First-principles data

RuTeSe (Pmn2₁)
functional: DFT-r2SCAN
total magnetic moment: 0.00 μB/formula unit

CuY₇I₁₂ (R3̄)
functional: r2SCAN+rVV10
remark: the magnetic order is undecided
total magnetic moment: 0.49 μB per formula unit

Mo₂NiLi₇O₁₀ (P1̄)
functional: DFT-r2SCAN
remark: the magnetic order is undecided
magnetic moment per formula unit: 1.0 μB

Ag2FeO2F (C2/m)
functional: DFT-r2SCAN
total spin moment: 0.00 μB/formula unit